First-principles data

| compound | symmetry | case | functional | binding energy of one added B atom [eV] | volume that one added B atom takes up [Å³] | change of the cell's net moment with one B atom added [μB] |
|---|---|---|---|---|---|---|
| CaPd3 | Pm-3m | point defect B_i | r2SCAN | 2.20 | 6.8 | 0.00 |